DFT results

| Compound | Space group | System | Theory | Result |
|---|---|---|---|---|
| silicon/SiGe (Ge content 62.5%) heterostructure (substrate: Si$_{0.9375}$Sn$_{0.0625}$(001)) | - | - | HSE06+SOC | electron barrier from the first layer into the second 0.423 eV; hole barrier from the first layer into the second -0.497 eV; calculated first layer's gap 0.918 eV; calculated second layer's gap 0.844 eV |
| Co$_{5}$IrNi | Cmmm, no. 65 | - | HSE | calculated band gap 0.00 eV |
| BBiO$_{4}$Ra | Pnma, no. 62 | - | r²SCAN | mean Bader basin volume (Ra) 27.4 Å³; mean Bader basin volume (Bi) 22.5 Å³; mean Bader basin volume (B) 1.6 Å³; mean Bader basin volume (O) 15.9 Å³ |
| ordered Ta$_{0.5}$Nb$_{0.5}$Al$_{2}$ | F$\bar{4}$3m, no. 216 | using the ZrNbAl$_{4}$ cell parameters | WC | density of states within about 0.2 eV of the Fermi level 0.708 states/eV per atom |
| InP$_{3}$Rb$_{6}$S$_{14}$ | C2/c, no. 15 | vacant In site (Va$_{\mathrm{In}}$), under the most favorable growth conditions for the defect | r2SCAN+rVV10 with HSE06 band edges | formation energy with Fermi level at valence band top (charge +1) 0.85 eV; formation energy with Fermi level at valence band top (charge 0) 0.65 eV; formation energy with Fermi level at valence band top (charge -1) 2.05 eV |
| film of gadolinium scandate (110) (Pnma) on bismuth vanadate (010) (Pbcn) | - | - | r2SCAN+rVV10 | work of separation 1.45 J/m²; shortest distance across 1.80 Å; interface dipole -0.47 eV |
| SSn$_{3}$Te$_{2}$ | Cm, no. 8 | - | PET-OMat-S (machine-learned potential) | shear modulus (Hill average) 15.38 GPa; Young's modulus (Hill average) 39.27 GPa; Poisson's ratio (Hill average) 0.277; longitudinal speed of sound in a polycrystal 2.921 km/s; transverse speed of sound in a polycrystal 1.622 km/s; elastic Debye temperature 172.2 K |
| Fd-3m La2Zr2O7(110) on P-421m BaSe3(100) | - | - | r2SCAN+rVV10 with HSE06 band edges | valence offset (film less substrate) -1.63 eV; conduction offset (film less substrate) 2.06 eV |
| CuTi$_{2}$V | P4/mmm, no. 123 | - | r²SCAN | field gradient Vzz (Ti) 0.96 ×10²¹ V/m²; field gradient's asymmetry (Ti) 0.48; quadrupole coupling size (Ti) 5.76 MHz; highest NQR line (Ti) 1.20 MHz; field gradient Vzz (V) 2.98 ×10²¹ V/m²; field gradient's asymmetry (V) 0.00 |
| GaMgOsTa | F$\bar{4}$3m, no. 216 | - | r²SCAN | volume 15.4 Å³ per atom |
| Cu$_{2}$Ti$_{3}$ | I4/mmm, no. 139 | - | r²SCAN | net moment 0.00 μB per atom |
| As$_{2}$Ga$_{4}$NP | P3m1, no. 156 | - | GGA-PBEsol | lowest optical phonon at the zone centre (negative if imaginary) 46.95 cm⁻¹ |